{"formula": "Zr5Ge3", "sg": "P6_3/mcm", "xc": "DFT-PBE", "conventional cell volume (Z = 2) [Å³]": 319.5}
{"formula": "Al14Ga4Co15Mn4", "sg": "R-3m", "xc": "DFT-r2SCAN", "volume of the unit cell (hexagonal axes, 111 atoms) [Å³]": 1320, "volume per atom [Å³]": 11.89}